First-principles data

We ran B1WC on BiMg2KRbSb [Aem2] (remark: doubtful: it includes the strain energy of another functional's geometry) and found that its relative energy vs. Imm2 ordering is -0.085 meV per atom.